TiPd4Zn2Ga [P4/mmm] by r²SCAN => field gradient Vzz (Ti) 1.64 ×10²¹ V/m², field gradient's asymmetry (Ti) 0.00, quadrupole coupling size (Ti) 9.78 MHz, highest NQR line (Ti) 2.10 MHz, field gradient Vzz (Pd) 5.37 ×10²¹ V/m², field gradient's asymmetry (Pd) 0.11
AsMgPSn [R3m, rhombohedral] by r²SCAN => volume 20.9 Å³ per atom
As$_7$Ba$_8$Cu$_3$LiO$_{32}$S [P1, triclinic] by r²SCAN+U => density 4.40 g/cm³
ordered In$_{0.25}$Al$_{0.75}$As [P$\bar{4}$3m, cubic], Pm$_\text{In}$, growth conditions giving the lowest defect formation energy by r²SCAN with HSE06 band edges => formation energy with Fermi level at valence band top (charge +2) 3.09 eV, formation energy with Fermi level at valence band top (charge +1) 2.61 eV, formation energy with Fermi level at valence band top (charge 0) 2.31 eV, formation energy with Fermi level at valence band top (charge -1) 4.87 eV
CoRh2Pt [I-4m2] by r²SCAN => nearest neighbours (Co–Pt) 2.67 Å, nearest neighbours (Co–Rh) 2.67 Å, nearest neighbours (Rh–Rh) 2.67 Å
Cu$_2$O$_2$Ra [I4$_1$/amd, tetragonal] by r²SCAN => volume 17.5 Å³ per atom
Ge$_2$LiSr$_2$ [C2/m, monoclinic] by r²SCAN => volume 26.4 Å³ per atom
tetragonal rutile tin dioxide, (In$_\text{Sn}$–Zn$_\text{Sn}$) defect complex by r²SCAN (remark: the host may rearrange around In_Sn–Zn_Sn(0); the host may rearrange around In_Sn–Zn_Sn(-1)) => transition level above valence band (0/-1) 0.38 eV
Mg$_2$O$_6$WZn [R3, rhombohedral] by HSE => formation energy -2.30 eV per atom
Cu$_2$Y$_3$Zn$_7$ [R$\bar{3}$m, rhombohedral] by r²SCAN => unscreened plasma energy of free electrons 4.60 eV, least unscreened plasma energy over polarisations 4.08 eV, lowest plasmon 13.26 eV, plasmonic quality −ε1/ε2 at 633 nm 1.1, sunlight absorbed by an opaque piece 32 %, daylight through a 10 nm film 47 %
LaFe9Ge4 [I4/mcm] by r²SCAN => site moments (La) -0.16 μB, site moments (Ge) -0.06 μB
Sr3RhZn2 [Pnma] by r²SCAN => field gradient Vzz (Rh) 3.58 ×10²¹ V/m², field gradient's asymmetry (Rh) 0.36